formula & symmetry & case & experiment & method & result \\
\hline
Ca2PbBr6 & - & chlorine substitutional on bromine (Cl_Br) (next to 1 Ca and 2 Pb) in a sheet, 1/18 substitution & - & hybrid DFT (HSE06) & conduction band minimum below the vacuum level 3.2 eV \\
chalcopyrite AgAlS2 & I-42d & - & refractive index 2.3 (chalcopyrite) & r²SCAN+D3(BJ) & lowest q = 0 optical phonon frequency ν_opt (minus sign if imaginary) 34.30 cm^-1; orientationally averaged electronic relative permittivity ε_r,∞ 5.296; zero-frequency electronic refractive index (directional average) 2.301; linear birefringence (e-ray index minus o-ray index) -0.079 \\